Task: estimate the optB86b-vdW result for rock-salt sodium iodide.
Answer: volume of the unit cell 266.5 Å³, number of formula units Z 4 and volume per atom 33.31 Å³

Task: estimate the rev-vdW-DF2 result for In2Al2SSe3 [Pm, No. 6].
Answer: volume of the unit cell 211.1 Å³, number of formula units Z 1 and volume per atom 26.39 Å³

Q: What does revPBE+D3 give for RbSc(SeO3)2 [P63mc, No. 186]?
A: The volume of the unit cell (Z = 2) is 339.2 Å³.

Task: estimate the r²SCAN+rVV10 result for ordered BaSe0.5S0.5 [R-3m, No. 166].
Answer: volume of the unit cell (hexagonal axes, 12 atoms) 411.8 Å³ and volume per atom 34.32 Å³

Task: estimate the DFT (PBEsol) result for Ni2AuGa [Pmma, No. 51].
Answer: volume of the unit cell 101.8 Å³ and number of formula units Z 2

Task: estimate the r²SCAN+D3(BJ)-ATM result for CuInTe2 (copper indium telluride) [I-42d, No. 122].
Answer: volume of the unit cell (Z = 4) 478.3 Å³

Task: estimate the DFT (PBEsol) result for TiAuZn2 [F-43m, No. 216].
Answer: volume of the unit cell 241.1 Å³ and number of atoms in the cell 16

Q: What does PET-OMat-S+D3(BJ) (machine-learned potential) give for Ca2CdPSb [Cmc21]?
A: The volume of the unit cell (20 atoms) is 517.0 Å³.

Q: What does r²SCAN+D4 give for Hg4SSe2Te [P-4m2]?
A: The volume of the unit cell is 237.4 Å³, the number of formula units Z is 1 and the volume per atom is 29.67 Å³.

Q: What does PBE+D3 give for Ga3AsSb2 [Imm2, No. 44]?
A: The volume of the unit cell (Z = 2) is 327.5 Å³.

Q: What does r²SCAN+D3(BJ) give for TaMo2ReS8 [Pmm2, No. 25]?
A: The volume of the unit cell is 215.2 Å³, the number of atoms in the cell is 12 and the volume per atom is 17.94 Å³.

Q: What does DFT (PBEsol) give for NaGaGe [P63/mmc, No. 194]?
A: The volume of the unit cell is 139.1 Å³, the number of formula units Z is 2 and the volume per atom is 23.19 Å³.

Q: What does rigid-ion Morse (force field) give for zinc aluminate spinel [Fd-3m, No. 227]?
A: The volume of the unit cell (56 atoms) is 522.1 Å³ and the volume per atom is 9.323 Å³.

Task: estimate the DFT (r2SCAN) result for Mn2CoGe [F-43m, No. 216] (remark: doubtful: the run may have ended in a false, metastable or unconverged electronic or spin state).
Answer: volume of the unit cell 210.9 Å³ and number of formula units Z 4

Task: estimate the r²SCAN+rVV10 result for Ni2Ir2S5 [I-4, No. 82].
Answer: volume of the unit cell (Z = 16) 2308 Å³ and volume per atom 16.03 Å³

Task: estimate the DFT (PBE) result for NbZrO4 [P-4m2, No. 115].
Answer: volume of the unit cell 66.83 Å³ and number of atoms in the cell 6

Task: estimate the DFT (PBE) result for WSiC2 [P63mc, No. 186].
Answer: volume of the unit cell 94.32 Å³ and number of atoms in the cell 8

Task: estimate the DFT (r2SCAN) result for Al4P2AsSb [Pmm2].
Answer: volume of the unit cell 184.8 Å³ and number of formula units Z 1

Q: What does DFT-LDA give for CaCoGeSi2 [I4mm, No. 107]?
A: The volume of the unit cell (10 atoms) is 157.3 Å³ and the volume per atom is 15.73 Å³.

Q: What does DFT (r2SCAN) give for Li2Ni2N [P4/mmm, No. 123]?
A: The volume of the unit cell (5 atoms) is 53.15 Å³.

Q: What does r²SCAN+D4 give for AsN3S20Cl4 [P1, No. 1]?
A: The volume of the unit cell is 771.7 Å³, the number of atoms in the cell is 28 and the volume per atom is 27.56 Å³.

Q: What does DFT (PBEsol) give for Mn6S4SeTe [Cm, No. 8] (remark: not the ground state)?
A: The volume of the unit cell (24 atoms) is 534.5 Å³ and the volume per atom is 22.27 Å³.

Q: What does DFT (r2SCAN) give for Cs2GeF6 [Fm-3m]?
A: The volume of the unit cell (Z = 4) is 725.0 Å³.

Q: What does r²SCAN+D3(BJ) give for tetragonal strontium disilicide?
A: The volume of the unit cell (Z = 4) is 267.9 Å³.

Q: What does rSCAN give for ordered BeTe0.75S0.25 [P-43m, No. 215]?
A: The volume of the unit cell (8 atoms) is 163.0 Å³ and the volume per atom is 20.37 Å³.

Q: What does DFT (r2SCAN) give for ordered MnTe0.5Se0.5 [P-6m2, No. 187]?
A: The volume of the unit cell is 88.28 Å³ and the number of atoms in the cell is 4.

Task: estimate the DFT (r2SCAN) result for Rb2Mo4O13 [C2/m, No. 12].
Answer: volume of the unit cell (38 atoms) 572.3 Å³

Q: What does MACE-MPA-0 (machine-learned potential) give for Fe2Al [I41/amd, No. 141]?
A: The volume of the unit cell is 289.2 Å³, the number of formula units Z is 8 and the volume per atom is 12.05 Å³.

Task: estimate the DFT (r2SCAN) result for PbBi2HfO6 [R3].
Answer: volume of the unit cell (hexagonal axes, Z = 3) 472.1 Å³

Task: estimate the HSEsol result for Cd15Zn16InPTe31 [Cm, No. 8].
Answer: volume of the unit cell 3916 Å³ and number of atoms in the cell 128

Task: estimate the PET-OMAD-S (machine-learned potential) result for Ga2ScAl3N4P2 [Cm, No. 8].
Answer: volume of the unit cell (24 atoms) 343.3 Å³

Q: What does DFT (r2SCAN) give for AuAg2S2 [C2/m]?
A: The volume of the unit cell (Z = 4) is 432.5 Å³.